With r²SCAN, we obtain for Co8Hf (I4/mmm, no. 139) a cell volume V (18 atoms) of 211.9 Å³.
With rVV10, we obtain for Pt2ZrS4Se2 (Cm, no. 8) a unit cell volume of 398.3 Å³ and a number of formula units Z of 2.
Calculations on TaVO5 (P21/m) with r²SCAN+rVV10 yield a unit cell volume (14 atoms) of 179.0 Å³ and a volume per atom of 12.78 Å³.
Calculations on FeMn2Si (P4/mmm, no. 123) with r²SCAN (remark: doubtful: it relaxed to a cell whose proportions differ from the given one's by over 8%) yield a conventional cell volume (4 atoms) of 48.49 Å³ and a volume per atom of 12.12 Å³.
Calculations on ordered Hf0.5Zr0.5S2 (C2/m, no. 12) with PBE+D3(BJ) yield a unit cell volume (12 atoms) of 259.9 Å³.
Calculations on Au3CuHf5 (I4mm, no. 107) with r²SCAN yield a volume of the unit cell of 344.9 Å³, a number of formula units Z of 2 and a volume per atom of 19.16 Å³.
Calculations on ordered PbS0.75Se0.25 (C2/m, no. 12) with PBEsol yield a unit-cell volume (16 atoms) of 421.8 Å³ and a volume per atom of 26.36 Å³.
With r²SCAN, we obtain for CrFeSb4 (P2/m) a volume of the conventional unit cell (6 atoms) of 132.0 Å³.
Calculations on MoNbO5 (I4mm, no. 107) with r²SCAN (remark: doubtful) yield a unit cell volume (14 atoms) of 254.8 Å³.
Calculations on HgCd2S3 (P63mc) with RPBE yield a unit cell volume (Z = 2) of 321.8 Å³.
Calculations on MgCd2SeTe2 (P3m1) with HSE06 yield a conventional cell volume (Z = 1) of 194.2 Å³.
With vdW-DF3-opt2, we obtain for Al2Mg3Si3O12 garnet a unit cell volume (Z = 8) of 1520 Å³.
With MACE-MPA-0 (machine-learned potential), we obtain for BiIn2SbS4 (P2/m, no. 10) a unit cell volume (Z = 1) of 205.8 Å³.
Calculations on rocksalt TiC with HISS yield a volume of the unit cell of 79.07 Å³ and a number of formula units Z of 4.
With PET-OMat-S (machine-learned potential), we obtain for Ca6SeTe4S (C2/m, no. 12) a unit cell volume (Z = 2) of 722.2 Å³.
With r²SCAN, we obtain for RbPt2Se3 (R-3m) a conventional cell volume (hexagonal axes) of 977.3 Å³ and a number of atoms in the cell of 36.
Calculations on VNa4O4 (P-1, no. 2) with r²SCAN+U yield a cell volume V (Z = 2) of 244.6 Å³.
With PBEsol, we obtain for HfS (P6_3/mmc, no. 194) a unit cell volume (Z = 2) of 65.92 Å³.
With PBEsol, we obtain for SnSiC2 (R3m) a cell volume (hexagonal axes) of 156.6 Å³, a number of formula units Z of 3 and a volume per atom of 13.05 Å³.
Calculations on TiCdO3 (Pnma, no. 62) with SevenNet-0 (machine-learned potential) yield a unit-cell volume (20 atoms) of 227.3 Å³.
Calculations on FeNiOF3 (Pmmm, no. 47) with r²SCAN+U yield a volume of the conventional unit cell (12 atoms) of 132.1 Å³ and a volume per atom of 11.01 Å³.
Calculations on ZnN6 (C2, no. 5) with HSE06 yield a conventional cell volume of 417.3 Å³ and a number of formula units Z of 4.
With PBEsol+D3, we obtain for GaAlP2 (P-4m2, no. 115) a cell volume of 81.12 Å³, a number of formula units Z of 1 and a volume per atom of 20.28 Å³.
Calculations on IrNaS2 (R3m, no. 160) with LDA yield a unit cell volume (hexagonal axes, Z = 3) of 210.3 Å³.
With PBEsol, we obtain for Hg4PbSeTe4 (R3m, no. 160) a conventional cell volume (hexagonal axes) of 1057 Å³, a number of formula units Z of 3 and a volume per atom of 35.23 Å³.
With OFR2, we obtain for VCo (Pm-3m, no. 221) a volume of the conventional unit cell of 23.59 Å³, a number of atoms in the cell of 2 and a volume per atom of 11.79 Å³.
Calculations on Mg3Ba3Sb2AsH3 (R3, no. 146) with HSE06 yield a unit-cell volume (hexagonal axes, 36 atoms) of 884.7 Å³.
With PBEsol, we obtain for V2ZrHf2S10 (R3m, no. 160) a unit cell volume (hexagonal axes, 45 atoms) of 806.9 Å³.
Calculations on ScGeSb (P4/nmm, no. 129) with r²SCAN yield a unit cell volume (Z = 2) of 128.6 Å³.
Calculations on Pd2Ba2SiGe5 (Amm2, no. 38) with LDA yield a unit cell volume (20 atoms) of 406.5 Å³.
With SevenNet-0 (machine-learned potential), we obtain for Mg3S2Se (R3m, no. 160) a volume of the unit cell (hexagonal axes, Z = 3) of 438.3 Å³.
With PBE, we obtain for Zn3SiO5 (P4/nmm, no. 129) a volume of the unit cell of 198.0 Å³, a number of formula units Z of 2 and a volume per atom of 11.00 Å³.